Calculated properties

formula & symmetry & theory & result \\
\hline
Al4CoSc2Ge2 & I4/mmm & PBEsol & unit cell volume 298.3 Å³; number of atoms in the cell 18; volume per atom 16.57 Å³ \\
LuLa3Se6 & Pnnm & PBE+D3 & unit cell volume (40 atoms) 1058 Å³ \\